Task: estimate the r2SCAN result for a (11-20)-oriented surface of rhombohedral Ag1 Mg1 Sr1 Zn1 (R3m, No. 160) (d_slab = 4.7 Å).
Answer: average nearest-neighbour interatomic distance 2.841 Å, slab thickness between the outermost nuclei 2.684 Å and shortest interatomic distance 2.716 Å

Q: What does r2SCAN give for the (10-10) surface of Ta2NbC3 (P-3m1) (5.4 Å film)?
A: The average nearest-neighbour interatomic distance is 2.038 Å, the slab thickness between the outermost nuclei is 4.306 Å and the shortest interatomic distance is 2.001 Å.